DFT results

Ge1 O4 Sn1 (I41md, No. 109), Va(O), Wyck. 8b, frac. coords. 0 0.19 0.73 by DD-RSH-CAM (remark: further charges may be stable) => (2+/0) defect level above the top of the valence band 3.69 eV, (2+/0) defect level below the bottom of the conduction band 0.67 eV
Ca1 O6 Sr1 Ti2 (Pmc21, No. 26), Va(O), Wyck. 2b, frac. coords. 0.5 0.32 0.49 by HSE06 (remark: further charges may be stable) => (2+/+) defect level above the top of the valence band 3.88 eV, (2+/+) defect level below the bottom of the conduction band 0.00 eV, (+/0) defect level above the top of the valence band 3.88 eV, (+/0) defect level below the bottom of the conduction band 0.00 eV
Li2HfO3 (lithium hafnate) (C2/c, No. 15), Hf(i) by r²SCAN with HSE06 band edges (remark: further charges may be stable) => (-/2-) defect level above the top of the valence band 5.73 eV, (-/2-) defect level below the bottom of the conduction band 0.29 eV
orthorhombic CaZrO3 (Pnma), interstitial O by r²SCAN with HSE06 band edges => (0/2-) defect level above the top of the valence band 2.75 eV, (0/2-) defect level below the bottom of the conduction band 2.89 eV
F5 Hf1 Rb1 (Cmce, No. 64), Ba(Rb) by r²SCAN with HSE06 band edges (remark: further charges may be stable) => (+/0) defect level above the top of the valence band 7.39 eV, (+/0) defect level below the bottom of the conduction band 1.73 eV
beta-gallium oxide (C2/m, No. 12), Li(i)-C(O) complex by HSE06 (remark: C_O–Li_i(+5) may not be converged; the host may rearrange around C_O–Li_i(+4); the host may rearrange around C_O–Li_i(+5)) => (5+/4+) defect level above the top of the valence band 1.76 eV, (5+/4+) defect level below the bottom of the conduction band 2.42 eV
Sn2O(SO4) (tin(II) oxysulfate) (P-421c, No. 114), C(O), Wyckoff 8e, x = 0.17, y = 0.19, z = 0.65 by r²SCAN with HSE06 band edges => (-/2-) defect level above the top of the valence band 2.27 eV, (-/2-) defect level below the bottom of the conduction band 2.33 eV
BeTe (F-43m), F on Te's site by HSE06 (remark: further charges may be stable) => (+/-) defect level above the top of the valence band 1.86 eV, (+/-) defect level below the bottom of the conduction band 0.83 eV, (-/2-) defect level above the top of the valence band 2.03 eV, (-/2-) defect level below the bottom of the conduction band 0.67 eV